Calculations on Zr3Fe2Ga4 (C2/m) with DFT (r2SCAN) yield a cell volume per atom of 17 A^3/atom.
With DFT (r2SCAN), we obtain for CaCu₄Zn₄ (I4/m) a first-neighbor distance r(Cu–Cu) of 2.35 Å, a shortest Cu–Zn bond length of 2.42 Å and a shortest Ca–Zn bond length of 3.28 Å.
Calculations on body-centered tetragonal In (+3% (100) biaxial strain) with PET-OMat-S (machine-learned potential) yield an E_strain of 4.714 meV per atom and a mean in-plane stress σ_∥ (positive = tensile) of -0.584 GPa.
With DFT (r2SCAN), we obtain for BaAlSi₄O₃N₅ (Cmc2₁) an electron–LO-phonon coupling constant α_e of 3.26, a polaron binding energy for electrons of 153 meV, an electron polaron effective mass of 1.3 m0 and an effective LO phonon energy ħω_LO of 45 meV.
Calculations on Hf₄PdCu (Cmmm) with r2SCAN+rVV10 yield a density of states within about 0.4 eV of the Fermi energy of 0.598 states/eV per atom.
With r2SCAN+rVV10, we obtain for TaN-ended Ta₂N(10−11) covered by Cu(001) an interfacial cleavage energy of 2.63 J m⁻², a min(W_sep, 2γ_metal) of 2.63 J m⁻², an angle of contact of 73 ° and an equilibrium interfacial distance d_0 of 1.87 Å.
Calculations on interstitial Ga in Ga7BN8 (Cm) (in the growth that favours it most) with r2SCAN with HSE06 band edges (remark: further charges may be stable) yield a formation energy at the VBM for charge state +3 of -2.30 eV, a formation energy at the VBM for charge state +2 of 0.25 eV, a formation energy at the VBM for charge state +1 of 3.42 eV and a formation energy at the VBM for charge state 0 of 6.78 eV.
With r2SCAN+rVV10, we obtain for Rb₆MgCl₈ (Fm-3m) a zz component of the Rb electric-field-gradient tensor in its principal axis system of 4.40 ×10²¹ V/m², a (V_xx − V_yy)/V_zz at the Rb site of 0.62, an absolute value of the nuclear quadrupole coupling constant of rubidium of 14.2 MHz, a max. NQR freq. (Rb) of 7.53 MHz and a zz component of the Mg electric-field-gradient tensor in its principal axis system of 0.00 ×10²¹ V/m².